First-principles data

When CoS2O6F2 (space group P-3) (at 300 K) is calculated with r2SCAN+U+rVV10, the median group velocity of heat-carrying phonons along the direction of highest thermal conductivity is 2.0 km s⁻¹ and the median phonon scattering time for heat-carrying modes in the direction of best heat conduction is 4.3 ps.